DFT results

[HSE06 hybrid DFT] hexagonal Tl₃AsO₄(10-10) surface in P6₃, hexagonal, Tl-terminated, with O and Tl beneath, from the bulk band edges: surface electron affinity χ = 2.43 eV
[HSE06 hybrid DFT] trigonal Ca₃Cu₂Zn₂As₄(01-13) surface in P-3m1, trigonal, Zn-terminated, with As beneath, from the bulk band edges: surface electron affinity χ = 2.85 eV
[HSE06 hybrid DFT] monoclinic CsNH₂SO₃(10-2) surface in P2₁/c, monoclinic, terminated by a half-occupied layer of H, with N, a half-occupied layer of H and O beneath, from the bulk band edges: surface electron affinity χ = -0.28 eV
[HSE06 hybrid DFT] CsK2Sc(PO4)2 in P-3m1, (10-10) surface, ending in K (out of KPO) over O, PO (out of KPO) and 2 O, from the bulk band edges: surface electron affinity χ = -0.33 eV